Simulation summary

| crystal | symmetry | theory | result |
|---|---|---|---|
| KAg3Al2 | Cmcm | DFT-r2SCAN | cell volume (24 atoms) 536.2 Å³; volume per atom 22.34 Å³ |
| YScAl2O6 | P-3m1 | PET-OMat-S (machine-learned potential) | cell volume (Z = 1) 113.0 Å³ |